Calculated properties

Crystal  Space group  System  Theory  Result
Ni3Cu  C2/m  -  r2SCAN  colour CIELAB (L*) 85; colour CIELAB (a*) 0.00; colour CIELAB (b*) 4; colour CIELAB (C*) 4
La2Ni4ZnGa3  P-4m2, no. 115  uniaxial strain ε = +2.4% along [110]  r2SCAN  mean transverse strain -1.169 %